First-principles data

A15 Cr3Ga was studied in HSE06+D3 (remark: in its own antiferromagnetic order), where its net moment equals 0.00 μB/formula unit. Within HSE06+D3, ZnBeTe2 [#115] is found to have a net moment of 0.00 μB/formula unit. Within r²SCAN, Sr2SeCl2 [#164] is found to have a net moment of 0.00 μB/formula unit. LuAlMoO6 [Pna21] was studied in r2SCAN+U, where its net moment equals 0.00 μB/formula unit. Within r2SCAN+rVV10, NaCa2SbO [P4/mmm] is found to have a net moment of 0.00 μB/formula unit. Within HSE, Cu2FeO2(BO3) [#14] is found to have a net moment of 0.00 μB/formula unit. SmMnSbO [#129] was studied in r²SCAN (remark: 4f moments left out), where its net moment equals 0.00 μB/formula unit. Co2MnSc6O12 [#141] was studied in r2SCAN+U+rVV10 (remark: the magnetic order is undecided), where its net moment equals 1.00 μB/formula unit. AlVO3 [#161] was studied in r2SCAN+U, where its net moment equals 2.0 μB/formula unit. NiScF7 [#4] was studied in r²SCAN, where its net moment equals 0.00 μB/formula unit. La2Cu2Al [#71] was studied in r²SCAN, where its net moment equals 0.00 μB/formula unit. Within GGA-PBEsol, VFe [#15] (remark: another spin order may be lower) is found to have a net moment of 0.71 μB/formula unit.